First-principles data

Co₈ZrSc₃ (R3m, no. 160) was studied in r2SCAN + SOC, where its magnetization due to electron spin equals 0.58 T.